Calculated properties

Q: What does r2SCAN meta-GGA give for Cu2Ru3O8 (C2/m)?
A: The vibrational Helmholtz free energy at 50 K is 68 meV atom⁻¹, the vibrational Helmholtz free energy at 100 K is 67 meV atom⁻¹, the vibrational Helmholtz free energy at 200 K is 59 meV atom⁻¹, the vibrational Helmholtz free energy at 298 K is 44 meV atom⁻¹, the vibrational Helmholtz free energy at 600 K is -37 meV atom⁻¹ and the vibrational Helmholtz free energy at 1000 K is -200 meV atom⁻¹.

Q: What does r2SCAN meta-GGA give for Ca4Pt4AlCd (Pmmm) (1 + 1 superlattice)?
A: The mass density is 8.190 g/cm3, the average nearest-neighbour interatomic distance is 2.792 Å, the cell length a is 4.293 Å, the b-axis length is 5.793 Å, the lattice constant c is 8.804 Å and the average distance d_avg from Al to the 4 nearest atoms is 2.594 Å.

Q: What does r2SCAN with HSE06 band edges give for potassium on the barium site in BaZn2(PO4)2 (P21/c) (remark: further charges may be stable)?
A: The full width at half maximum of the emission band at 300 K for electron capture at charge 0 is 0.77 eV.

Task: estimate the r2SCAN+U shifted to the HSE06 gap result for Mg14CoAlO16 (P4/mmm).
Answer: calculated absorption onset energy minus bandgap 3.17 eV, optical absorption edge at 10 μm⁻¹ (direct transitions only) 6.16 eV, direct-transition absorption coefficient α(589 nm) 0.00 per μm and theoretical maximum power conversion efficiency of a 0.5 μm thick solar cell from direct absorption 0.6 %

Task: estimate the r2SCAN meta-GGA result for Mg3Cu4Ge4 (Immm).
Answer: DOS at the Fermi level 0.28 per eV per atom

Task: estimate the AM05+U result for Ba2EuCaMg2 (I4/mmm) (remark: not the ground state).
Answer: N(E) within ~0.4 eV of EF 1.119 states/eV per atom, spin polarization ratio near the Fermi energy 3.68 % and maximum site-projected spin moment 6.825 Bohr magnetons

Task: estimate the r2SCAN with HSE06 band edges result for a nitrogen interstitial defect in beta-Ga2O3 (remark: further charges may be stable).
Answer: no. of unpaired e⁻ (charge +3) 0.00, no. of unpaired e⁻ (charge +2) 1, no. of unpaired e⁻ (charge +1) 2, no. of unpaired e⁻ (charge 0) 1 and no. of unpaired e⁻ (charge -1) 0.00

Task: estimate the r2SCAN+SOC result for a neutral missing lanthanum atom in La4Sn3 (I-43d) (28-site supercell).
Answer: N(E) within ~0.4 eV of EF 0.651 states/eV per atom

Task: estimate the SevenNet-0+D3(BJ) (machine-learned potential) result for CdHOBr (P63mc) (+3% isotropic strain within the (0001) plane).
Answer: V/N 16.7 Å^3/atom

Q: What does r2SCAN meta-GGA give for Mn (P4132)?
A: The bare plasma frequency ωpl is 0.86 eV, the r.m.s. Fermi speed is 1.24 ×10⁵ m/s and the product of resistivity and mean free path is 88.2 ×10⁻¹⁶ Ω m².

Q: What does r2SCAN and HSE06 give for Ba3SrRu2O9 (C2/c)?
A: The strongest infrared line wavenumber is 639 cm⁻¹, the intensity of the strongest IR band is 2212 km/mol, the total infrared intensity is 12752 km/mol and the max. polar LO freq. is 765 cm⁻¹.

Q: What does r2SCAN+U+rVV10 give for CdCl2-type CoCl2 (R-3m)?
A: The hole effective mass in the ab plane is 1.8 mₑ.

Q: What does HSE06 hybrid DFT give for Li6UO6 (R-3m)?
A: The calculated band gap is 4.06 eV.

Task: estimate the r2SCAN meta-GGA result for Cu3NbTe2S2 (Cmm2) (at 300 kelvin).
Answer: phonon frequency at which cumulative κ_lat reaches 50% of the total 41 cm⁻¹ and phonon frequency at which cumulative κ_lat reaches 90% of the total 63 cm⁻¹

Task: estimate the optPBE-vdW result for a neutral missing scandium atom in MgSc2Pt2 (P4/mbm) (30-atom cell, chemical potentials of the pure elements) (remark: doubtful: it includes the strain energy of another functional's geometry).
Answer: ΔEf 2.86 eV

Q: What does HSE06 hybrid DFT give for HgCdTe2 (P3m1)?
A: The calculated band gap is 0.61 eV.

Q: What does r2SCAN meta-GGA give for CaCoB4 (Pbam)?
A: The volume-specific absorption cross-section σ_abs/V of a small sphere in H₂O (400–700 nm) is 12 μm²/μm³ and the volume-specific absorption cross-section σ_abs/V of a small sphere in H₂O (700–1350 nm) is 4.2 μm²/μm³.

Q: What does r2SCAN+rVV10 give for KGaBr4 (R3c)?
A: The energy above the convex hull is 0.0 meV atom⁻¹, the energy of cohesion is 3.00 eV atom⁻¹ and the mass density is 3.58 g/cm3.

Task: estimate the r2SCAN-L result for Zr4In2AlGa (Cmmm) (-2% isotropic strain within the (001) plane) (remark: doubtful: the average over energy may be far from the value at the Fermi level itself, and can even change the other way).
Answer: N(E) within ~0.4 eV of EF 0.649 states/eV per atom

Q: What does r2SCAN meta-GGA give for CsCa(NO2)3 (R3)?
A: The elastic tensor component C15 is 0.3 GPa.

Q: What does r2SCAN meta-GGA give for ScCuAuIn (F-43m)?
A: The elastic shear modulus is 33.3 GPa, the modulus of elasticity in tension is 91.1 GPa, the Poisson's ratio is 0.37, the mass density is 9.85 g/cm3, the inverse volume compressibility is 114 GPa and the universal anisotropic index is 4.3.

Q: What does r2SCAN meta-GGA give for MnCoB3 (Cmcm)?
A: The net spin moment is 0.00 μ_B/atom.

Task: estimate the r2SCAN with HSE06 band edges result for thallium on the lead site in PbZrO3 (Pbam) (4h site at (0.19, 0.12, 0.5), under the most favorable growth conditions for the defect).
Answer: midgap formation energy -0.25 eV

Task: estimate the HSE06+SOC result for n-type conduction in Mg2PN3 (Cmc21).
Answer: thermopower at 900 K for a doping level of 1e+18 cm⁻³ -588 μV K⁻¹, thermopower at 900 K for a doping level of 1e+19 cm⁻³ -394 μV K⁻¹, thermopower at 900 K for a doping level of 1e+20 cm⁻³ -231 μV K⁻¹ and thermopower at 900 K for a doping level of 1e+21 cm⁻³ -125 μV K⁻¹